With DFT-r2SCAN, we obtain for K2SnCd2Te4 (C2/m) an average K-site bond length (14 nearest neighbors) of 4.031 Å.